We ran r²SCAN on the niobium sulfide Nb2S (space group C2/m) and found that its E_above_hull is 16 meV per atom, its cohesive energy of the solid is 6.05 eV per atom, its N(EF) is 0.55 per eV per atom, its unenhanced Sommerfeld coefficient γ is 3.93 mJ/(mol K²) and its volumetric mass density is 6.83 g cm⁻³.
When the palladium nickel boride PdNi5B2 (space group Immm) is calculated with PBEsol+DMFT, the electronic specific heat coefficient Cel/T is 12.176 mJ/(mol K²).
We ran r²SCAN on Sr3B2S6 (space group C2/c) and found that its isochoric heat capacity CV at T = 50 K is 70 J/(mol K), its isochoric heat capacity CV at T = 100 K is 143 J/(mol K), its isochoric heat capacity CV at T = 200 K is 202 J/(mol K), its isochoric heat capacity CV at T = 298 K is 229 J/(mol K), its isochoric heat capacity CV at T = 600 K is 260 J/(mol K) and its isochoric heat capacity CV at T = 1000 K is 268 J/(mol K).
When Cu5Sn4 with Ni substituted for 6 of the 15 Cu atoms and In for 6 of the 12 Sn atoms is calculated with r²SCAN, the volume change relative to the constituent elements is -7.95 %, the enthalpy of formation is -0.136 eV/atom and the ΔE vs. competing phases is 0.0079 eV/atom.